DFT results

We ran DFT (r2SCAN) on LaPtAl [P6_3/mmc, hexagonal] and found that its enthalpy of formation is -1.03 eV/atom.

We ran r2SCANh on α-FeF3 and found that its enthalpy of formation is -2.77 eV/atom. In experiments on FeF3 (R-3c), the formation enthalpy is -1041.8 kJ/mol (powder, 298.15 K, gas equilibrium measurements).

When Y5Th3Ru8 [Pm-3m] is calculated with r2SCAN+rVV10, the enthalpy of formation is -0.40 eV/atom.

When Y3Si2C2 [Cmmm] is calculated with DFT (r2SCAN), the enthalpy of formation is -0.62 eV/atom.